r2SCAN predicts that tetragonal Ca$_2$TlGaN$_2$ (P4mm) has a unit cell volume of 105.2 Å³ and a number of atoms in the cell of 6.